First-principles data

At the GGA-PBEsol level, Zn$_{5}$MgO$_{6}$ in No. 164 (uniaxial strain ∥ [0001]: +1%, transverse dimensions constant) shows an energy relative to the unstrained cell of 0.913 meV/atom and a uniaxial stress, positive in tension of 3.021 GPa. At the r²SCAN level, cubic sodium tetraselenophosphate(1 1 0) surface in No. 217 (terminated by half a plane of Na, with Se beneath) shows a tensile surface stress averaged over directions of 0.5 N/m. According to r2SCAN+rVV10, NaAgMnTe2 in P3m1 has a volume of 26.9 Å³/atom. According to r²SCAN, In4BP5 in I-4m2 (remark: doubtful) has a mean electron effective mass of 0.16 m_e. According to r2SCAN with HSE06's shift, amorphous 62SiO$_{2}$-8.7Al$_{2}$O$_{3}$-17.4MgO-12SrO (mol%) (remark: a learned potential made the glass) has a calculated Tauc gap of 6.178 eV and a refractive index at 633 nm of 1.557. At the HSE level, Mo$_{5}$NbTa$_{2}$ in No. 139 shows an elastic constant C33 of 456.3 GPa, an elastic constant C44 of 77.29 GPa, a Poisson's ratio (Hill average) of 0.327, a longitudinal speed of sound in a polycrystal of 5.711 km/s, a transverse speed of sound in a polycrystal of 2.896 km/s and an elastic Debye temperature of 382.0 K. At the HSE12s level, Ni$_{3}$Nb$_{2}$Ti in No. 123 (remark: doubtful: it relaxed to a cell whose proportions differ from the given one's by over 8%) shows a calculated band gap of 0.00 eV. According to SOGGA, CdZn5Se6 in P3m1 (remark: doubtful) has a mean electronic relative permittivity of 7.594 and a long-wavelength refractive index (mean over directions) of 2.756. At the HSE level, ZnMgLi$_{2}$K$_{2}$Te$_{4}$ in No. 8 (remark: doubtful: it includes the strain energy of another functional's geometry) shows an energy of mixing from KLiZnTe2 and KLiMgTe2 in the P3m1 structure of 1.669 meV/atom. According to r²SCAN, Ti$_{2}$Sc$_{2}$N$_{3}$ in No. 12 has a phonon energy below which half of the resistivity at 77 K lies of 28 meV. According to r2SCAN+D4, Sc3SeS in P4/nmm has a density of 3.98 g/cm³, an energy above competing phases of 103 meV/atom and a states at Fermi level of 0.43 per eV per atom. According to r²SCAN, Bi$_{2}$Au$_{3}$Mg$_{8}$ in No. 65 has a states at the Fermi level per eV per atom of its element (Au 5d) of 0.026, a states at the Fermi level per eV per atom of its element (Bi 6s) of 0.012 and a states at the Fermi level per eV per atom of its element (Bi 6p) of 0.29. According to r2SCAN+rVV10 with HSE06 band edges, a tin self-interstitial in SnAg$_{2}$Se$_{3}$ in No. 44 (at the allowed chemical potentials that minimize its formation energy) (remark: further charges may be stable) has a formation energy with Fermi level in mid gap of 1.28 eV. At the r2SCAN+U level, Na$_{3}$CrP$_{2}$O$_{8}$ in No. 12 shows an elastic constant (C11) of 180 GPa, an elastic constant (C12) of 43.0 GPa, an elastic constant (C13) of 50.2 GPa, an elastic constant (C22) of 226 GPa, an elastic constant (C23) of 44.4 GPa and an elastic constant (C33) of 155 GPa. At the r2SCAN+U level, SnNiTeO$_{6}$ in No. 163 shows a bulk modulus of 145 GPa. According to PBEsol+DMFT, CuPtMo$_{2}$ in No. 25 has a largest lasting moment of a d shell in the paramagnet of 0.091 μB, a largest instantaneous moment of a d shell of 1.760 μB and a mass enhancement of the quasiparticles of 1.098.